Calculated properties

Within r²SCAN+rVV10, TiVSnC (space group P-3m1) is found to have a formation energy from the elements of -0.63 eV per atom. tetragonal BaFe2Se4 (space group I422) was studied in r2SCAN, where its formation energy from the elements equals -1.03 eV per atom.